Within r2SCAN with spin–orbit coupling, valence-band holes in GaCo₂Nb₂Sb (I4̄2d, #122) (remark: The undoped crystal's own electrons and holes change the coefficient by 10 μV/K or more up to 10¹⁹ per cm³ at 900 K, and the second set's often at heavier doping and lower temperature too. Those values hang on the gap, and on giving electrons and holes the same relaxation time. HSE06 gives these bands a gap of 1.22 eV) is found to have a highest power factor over relaxation time (300 K) of 27 ×10¹⁰ W/(m K² s), a highest power factor over relaxation time (600 K) of 55 ×10¹⁰ W/(m K² s) and a highest power factor over relaxation time (900 K) of 69 ×10¹⁰ W/(m K² s).
strontium magnesium fluoride (Cmcm, #63) was studied in r2SCAN, where its bulk over shear modulus equals 1.71, its longitudinal sound speed equals 5.20 km/s, its transverse sound speed equals 2.98 km/s, its mean sound speed equals 3.31 km/s, its Debye temperature equals 414 K and its minimum lattice thermal conductivity equals 1.1 W/(m K).
Al on Hf's site in Bi6HfO8(PO4)2 (C2) was studied in HSE06, where its transition level above valence band (+1/-1) equals 0.68 eV and its transition level below conduction band (+1/-1) equals 3.44 eV.
Cu₅Rh₅La₂ (Pmmm, #47) was studied in r2SCAN, where its unscreened plasma energy of free electrons equals 3.36 eV, its least unscreened plasma energy over polarisations equals 2.27 eV, its lowest plasmon equals 8.82 eV, its plasmonic quality −ε1/ε2 at 633 nm equals 0.35, its sunlight absorbed by an opaque piece equals 36 % and its daylight through a 10 nm film equals 21 %.
Within r2SCAN, CaGe3Se4 (Pm) is found to have a hydrostatic bulk modulus of 34.8 GPa.
CdNaPSe₄ (I4̄, #82) (lattice parameters set to NaCdPS₄ values) was studied in mBJ, where its theoretical smallest direct gap equals 2.683 eV.
Ra₂TeSe₂ (I4/mmm, #139) was studied in r2SCAN+rVV10, where its hole mass (in the ab plane) equals 0.68 m_e and its hole mass (along c) equals 1.6 m_e.
Sb-121 Mossbauer data on Sc₅Sb (P6̄2m, #189) was studied in r2SCAN, where its field gradient's asymmetry (Sb) equals 0.00.
Within r2SCAN, Ru₂PaGd (P4/mmm, #123) is found to have a sizes of spin moments (with spin-orbit coupling, Gd) of 7.13 μB, a sizes of spin moments (with spin-orbit coupling, Ru) of 0.24 μB and a net spin moment (with spin-orbit coupling) of 6.97 μB per formula unit.
Ti4Zn2N (Fd-3m) was studied in r2SCAN, where its interband ε2 (0.5 eV) equals 66, its interband ε2 (0.75 eV) equals 45, its interband ε2 (1 eV) equals 44, its interband ε2 (1.25 eV) equals 29, its interband ε2 (1.5 eV) equals 23 and its interband ε2 (2 eV) equals 20.
Within r2SCAN+rVV10, FrPdH (Cmcm) is found to have an electron mass (along b) of 0.42 m_e, an electron mass (along a) of 0.48 m_e and an electron mass (along c) of 1.7 m_e.
Within r2SCAN, IrY₆O₁₂ (R3̄, #148) is found to have an electron effective mass of 29.00 m_e.